Simulation summary

Crystal  Symmetry  System  Functional  Result
pyrochlore yttrium digermanate  -  -  r2SCAN meta-GGA  nearest-neighbour Ge–O distance 1.91 Å; nearest-neighbour Y–O distance 2.15 Å
rock-salt YN  Fm-3m  interstitial Li  r2SCAN with HSE06 band edges  (+/0) level relative to the valence band maximum 1.10 eV; (+/0) level's depth below the conduction band minimum 0.00 eV